In the lab, Na2HPO4 (nahpolite, P21/m) shows a density of 2.58 g/cm³. With DFT-r2SCAN, we obtain for disodium hydrogen phosphate in P21/c an energy above the ground-state hull of 0.0 meV/atom, a cohesive energy per atom of 4.58 eV atom⁻¹ and a crystal density of 2.61 g/cc.

With DFT-r2SCAN, we obtain for crystalline Mo3Ti on amorphous ZrO2 with 7 O/nm² between them (remark: a learned potential made the glass) a metal work function after separation from the dielectric of 5.187 eV and an unrelaxed W_sep of 2.310 J m⁻².